Computed values

r²SCAN run on FeMn (Imma, orthorhombic) finished: energy above hull = 108 meV/atom, cohesive energy = 3.84 eV/atom, states at Fermi level = 0.51 per eV per atom, unenhanced Sommerfeld coefficient = 2.38 mJ/(mol K²), density = 7.17 g/cm³
r²SCAN run on Ba5RhAg2O (Cmc21) finished: energy above hull = 46 meV/atom, cohesive energy = 3.45 eV/atom, states at Fermi level = 0.49 per eV per atom, unenhanced Sommerfeld coefficient = 10.35 mJ/(mol K²), density = 5.21 g/cm³
r²SCAN run on Zn₃Pt₂Zr (P6/mmm, hexagonal) finished: energy above hull = 24 meV/atom, cohesive energy = 4.27 eV/atom, states at Fermi level = 0.54 per eV per atom, unenhanced Sommerfeld coefficient = 7.68 mJ/(mol K²), density = 11.71 g/cm³, formation energy with spin-orbit coupling = -0.681 eV/atom
r²SCAN run on Ti₄NiS₈ (C2/m, monoclinic) finished: energy above hull = 0.0 meV/atom, cohesive energy = 5.04 eV/atom, states at Fermi level = 0.33 per eV per atom, unenhanced Sommerfeld coefficient = 10.0 mJ/(mol K²), density = 3.67 g/cm³
r²SCAN run on Zn₄NiMg (Pmma, orthorhombic) finished: energy above hull = 94 meV/atom, cohesive energy = 2.16 eV/atom, states at Fermi level = 0.34 per eV per atom, unenhanced Sommerfeld coefficient = 4.86 mJ/(mol K²), density = 6.68 g/cm³
r²SCAN run on Sn₄Au₃IrBa₂ (P-4m2, tetragonal) finished: energy above hull = 56 meV/atom, cohesive energy = 4.01 eV/atom, states at Fermi level = 0.54 per eV per atom, unenhanced Sommerfeld coefficient = 12.7 mJ/(mol K²), density = 9.95 g/cm³, formation energy with spin-orbit coupling = -0.566 eV/atom
r²SCAN run on YPdPtIn (P-3m1) finished: energy above hull = 7 meV/atom, cohesive energy = 5.06 eV/atom, states at Fermi level = 0.55 per eV per atom, unenhanced Sommerfeld coefficient = 5.24 mJ/(mol K²), density = 10.37 g/cm³, formation energy with spin-orbit coupling = -0.969 eV/atom
r²SCAN run on Y3InN (P63/mmc) finished: energy above hull = 77 meV/atom, cohesive energy = 5.01 eV/atom, states at Fermi level = 0.31 per eV per atom, unenhanced Sommerfeld coefficient = 3.70 mJ/(mol K²), density = 5.71 g/cm³